r2SCAN+rVV10 gives KTlBr4 (space group I4mm) a total magnetic moment of 0.00 μB per formula unit.